{"compound": "Sc-Sn compound Sc3Sn", "space_group": "P63/mmc", "method": "r2SCAN", "interband ε2 (3 eV)": 9.2, "interband ε2 (5 eV)": 9.2}